{"formula": "Fe3PtN", "sg": "Pm-3m", "xc": "r²SCAN", "unit cell volume [Å³]": 56.90, "number of atoms in the cell": 5}
{"formula": "D019 Fe3Ga", "xc": "r²SCAN", "unit cell volume (Z = 2) [Å³]": 97.60}
{"formula": "β-PbO", "sg": "Pbcm", "xc": "HSEsol", "volume of the unit cell [Å³]": 156.5, "number of formula units Z": 4}
{"formula": "CsCl-type ScAg", "xc": "PET-OMat-S (machine-learned potential)", "unit-cell volume [Å³]": 40.61, "number of atoms in the cell": 2}
{"formula": "TaRuN", "sg": "P4/nmm, tetragonal", "xc": "r²SCAN+rVV10", "volume of the unit cell (6 atoms) [Å³]": 71.14, "volume per atom [Å³]": 11.86}
{"formula": "Mg2CdSn3O6", "sg": "Cm", "xc": "vdW-DF2", "volume of the conventional unit cell (24 atoms) [Å³]": 473.2}
{"formula": "Rb2PO3F", "sg": "Pnma, orthorhombic", "xc": "r²SCAN", "unit cell volume (28 atoms) [Å³]": 507.6, "volume per atom [Å³]": 18.13}
{"formula": "ScCuCdAl", "sg": "F-43m", "xc": "PET-OMat-S (machine-learned potential)", "unit cell volume (Z = 4) [Å³]": 280.5, "volume per atom [Å³]": 17.53}
{"formula": "Y2Sc2In2O", "sg": "I4/mmm, tetragonal", "xc": "SevenNet-0 (machine-learned potential)", "remark": "doubtful: it relaxed to a cell whose proportions differ from the given one's by over 8%", "cell volume V [Å³]": 320.7, "number of formula units Z": 2, "volume per atom [Å³]": 22.91}
{"formula": "InGe2SbSe5", "sg": "P3m1, trigonal", "xc": "rev-vdW-DF2", "unit cell volume (9 atoms) [Å³]": 221.2}
{"formula": "Na2HgBr4", "sg": "Cmmm, orthorhombic", "xc": "r²SCAN", "unit cell volume [Å³]": 412.7, "number of atoms in the cell": 14}
{"formula": "Si2GeSn", "sg": "P3m1", "xc": "PET-OMAD-S (machine-learned potential)", "cell volume [Å³]": 95.92, "number of formula units Z": 1}